| crystal | space group | functional | remark | lowest optical phonon frequency at Γ (imaginary shown as negative) [cm-1] |
|---|---|---|---|---|
| Ba₂RuAlO₆ | No. 225 | DFT-r2SCAN | not the ground state | 141.8 |
| Nb₄B₂SnAs | No. 187 | SevenNet-l3i5 (machine-learned potential) | - | 69.14 |